First-principles data

Task: estimate the DFT-r2SCAN result for orthorhombic LiMnS4Sn (space group Imma).
Answer: largest local spin moment inside an integration sphere 3.68 μB, average spin splitting in the highest 1 eV of occupied states 0.054 eV, splitting between spin-up and spin-down bands averaged over the bottom 1 eV of empty states 0.053 eV and E(best non-AM order) − E(best AM order) 12 meV per magnetic atom

Task: estimate the DFT-r2SCAN result for orthorhombic Co2NbY2 (space group Immm).
Answer: largest local spin moment inside an integration sphere 0.91 μB

Task: estimate the DFT-r2SCAN result for cubic Ni3Sn4U3 (space group I-43d).
Answer: largest local spin moment inside an integration sphere 2.16 μB, average spin splitting in the highest 1 eV of occupied states 0.019 eV, splitting between spin-up and spin-down bands averaged over the bottom 1 eV of empty states 0.035 eV, highest degree of spin polarisation of an electric current 15 % and E(best non-AM order) − E(best AM order) 4.1 meV per magnetic atom

Q: What does DFT-r2SCAN give for Ce3PtIn11 (space group P4/mmm)?
A: The largest local spin moment inside an integration sphere is 0.99 μB.